With PBEsol, we obtain for CuLaOS [P4/nmm] a volume of the unit cell of 129.9 Å³ and a number of atoms in the cell of 8.
Calculations on Al6As2PSb3 [Cm] with CHGNet 0.3.0 (machine-learned potential) yield a volume of the unit cell (Z = 2) of 616.8 Å³ and a volume per atom of 25.70 Å³.
Calculations on BiLiSe2 [R-3m] with PET-OMAD-S (machine-learned potential) yield a volume of the unit cell (hexagonal axes) of 280.1 Å³ and a number of atoms in the cell of 12.
Calculations on MgCs2SiTe4 [P2/c] with r2SCAN+rVV10 yield a volume of the unit cell of 652.5 Å³ and a number of atoms in the cell of 16.
Calculations on GaInBP3 [P3m1] with PET-OMat-S+D3(BJ) (machine-learned potential) yield a volume of the unit cell (Z = 1) of 112.6 Å³.
Calculations on NiSr2O3 [Cmcm] with r²SCAN yield a volume of the unit cell of 398.6 Å³ and a number of formula units Z of 4.
With r²SCAN, we obtain for NaY7C4 [P-6m2] a volume of the unit cell (12 atoms) of 283.6 Å³.
Calculations on Na3La9O3(BO3)8 [P-62m] with r²SCAN yield a volume of the unit cell (Z = 1) of 596.4 Å³.
Calculations on α-BeBr2 with rev-vdW-DF2 yield a volume of the unit cell (12 atoms) of 317.1 Å³ and a volume per atom of 26.42 Å³.
Calculations on Ir3Pt4W [I4/mmm] with PET-OMat-S (machine-learned potential) yield a volume of the unit cell of 243.5 Å³ and a number of atoms in the cell of 16.
Calculations on SnSc4Se3 [Cmmm] with PBEsol yield a volume of the unit cell of 333.8 Å³ and a number of atoms in the cell of 16.
Calculations on Mo6LiNa3Se8 [P-1] with r²SCAN yield a volume of the unit cell of 364.1 Å³ and a number of formula units Z of 1.
Calculations on Sr2FeVO6 [P4/mmm] with PET-OMat-S (machine-learned potential) yield a volume of the unit cell (Z = 1) of 120.5 Å³.
Calculations on AuCl3 [P21/c] with r2SCAN-L yield a volume of the unit cell of 442.2 Å³, a number of formula units Z of 4 and a volume per atom of 27.64 Å³.
With PBEsol, we obtain for Al2Se3 [Cc] a volume of the unit cell of 490.7 Å³ and a number of formula units Z of 4.
With PET-MAD-S 1.6 (machine-learned potential), we obtain for TiHfBN [R3m] a volume of the unit cell (hexagonal axes, 12 atoms) of 139.8 Å³.
Calculations on GaCdAuTe3 [Cm] with MACE-MPA-0 (machine-learned potential) yield a volume of the unit cell (12 atoms) of 396.8 Å³.
With r²SCAN, we obtain for bromellite (BeO) a volume of the unit cell of 27.51 Å³ and a number of formula units Z of 2.
With r2SCAN+rVV10, we obtain for Cu2TlS2 [I4/mmm] a volume of the unit cell of 187.4 Å³ and a number of atoms in the cell of 10.
Calculations on YSb3O9 [P21/m] with r²SCAN yield a volume of the unit cell of 317.7 Å³ and a number of atoms in the cell of 26.
With r²SCAN, we obtain for SnAg2BaGe [P4/nmm] a volume of the unit cell (Z = 2) of 247.9 Å³ and a volume per atom of 24.79 Å³.
Calculations on TaScO4 [Pnc2] with HSE06 yield a volume of the unit cell of 139.4 Å³ and a number of atoms in the cell of 12.
Calculations on MoNbS4 [P-3m1] with GFN1-xTB (tight binding) (remark: doubtful: it relaxed to a cell whose proportions differ from the given one's by over 8%) yield a volume of the unit cell (12 atoms) of 203.6 Å³ and a volume per atom of 16.97 Å³.
Calculations on TiMo2Sn [P42/mmc] with r²SCAN yield a volume of the unit cell of 133.8 Å³, a number of formula units Z of 2 and a volume per atom of 16.73 Å³.
With PBEsol, we obtain for Hf2FeSi2 [C2/m] a volume of the unit cell (Z = 4) of 305.0 Å³ and a volume per atom of 15.25 Å³.
Calculations on Zn9Pd3Y [C2/m] with r²SCAN yield a volume of the unit cell of 404.6 Å³ and a number of atoms in the cell of 26.
Calculations on C8H2I3NO4Pb [P31] with r2SCAN+rVV10 yield a volume of the unit cell of 912.0 Å³ and a number of formula units Z of 3.
Calculations on CsK2ScP2O8 [P-3m1] with PET-OMAD-S (machine-learned potential) yield a volume of the unit cell (14 atoms) of 204.5 Å³.
Calculations on WTiSi4 [Amm2] with PBE yield a volume of the unit cell of 170.1 Å³ and a number of atoms in the cell of 12.
With PBEsol, we obtain for InLu3Se6 [Fdd2] a volume of the unit cell of 2090 Å³, a number of atoms in the cell of 80 and a volume per atom of 26.13 Å³.
Calculations on Hf2TaSn [Ama2] with mBEEF yield a volume of the unit cell of 317.2 Å³ and a number of atoms in the cell of 16.
With LDA, we obtain for HfTaGe [Fmmm] a volume of the unit cell of 410.2 Å³, a number of formula units Z of 8 and a volume per atom of 17.09 Å³.